We ran rev-vdW-DF2 on In2GaTe2S (P4mm, No. 99) and found that its unit cell volume (6 atoms) is 173.0 Å³.
We ran LDA on Mg4SeTe3 (Amm2, No. 38) and found that its cell volume V is 492.5 Å³, its number of formula units Z is 2 and its volume per atom is 30.78 Å³.
We ran r2SCAN+U on SrV4O8 (C2/m, No. 12) and found that its unit cell volume (26 atoms) is 354.1 Å³.
When cubic SrSnO3 is calculated with AM05, the unit-cell volume (Z = 1) is 67.35 Å³.
We ran PBE on Hf3SnO8 (P-4m2, No. 115) and found that its unit cell volume is 137.2 Å³ and its number of formula units Z is 1.
We ran PET-OMAD-S (machine-learned potential) on Pb3MgSe4 (R-3m, No. 166) and found that its conventional cell volume (hexagonal axes) is 632.0 Å³ and its number of atoms in the cell is 24.
When NaTcH2Cl8 (C2/m, No. 12) is calculated with r2SCAN+rVV10, the unit cell volume is 532.8 Å³, the number of formula units Z is 2 and the volume per atom is 22.20 Å³.
When YIn4N5 (R3m, No. 160) is calculated with r2SCAN, the volume of the unit cell (hexagonal axes, Z = 6) is 933.0 Å³.
When BaSr2AlO (P4/mmm, No. 123) is calculated with r2SCAN+rVV10, the unit cell volume (5 atoms) is 144.1 Å³.
When Cs2Np2SnSe6 (C2/m, No. 12) is calculated with r2SCAN+rVV10, the cell volume is 778.1 Å³, the number of atoms in the cell is 22 and the volume per atom is 35.37 Å³.
We ran HISS on Ta3Mn3Ir3Al2Tl (Imm2, No. 44) and found that its cell volume (Z = 2) is 348.4 Å³.
We ran r2SCAN on MoCu (P4/mmm, No. 123) and found that its unit-cell volume is 27.13 Å³, its number of formula units Z is 1 and its volume per atom is 13.57 Å³.
We ran r2SCAN on Mg6NiIn3 (Pnnm, No. 58) and found that its unit cell volume is 431.4 Å³ and its number of formula units Z is 2.
We ran r2SCAN on ZnGeAsP (Cc, No. 9) and found that its unit cell volume is 338.6 Å³ and its number of atoms in the cell is 16.
We ran r2SCAN on Ba2PtIrO6 (C2/m, No. 12) and found that its unit cell volume is 296.6 Å³, its number of atoms in the cell is 20 and its volume per atom is 14.83 Å³.
When EuYCl4 (C2/c, No. 15) is calculated with r2SCAN+rVV10, the unit cell volume is 594.2 Å³ and the number of formula units Z is 4.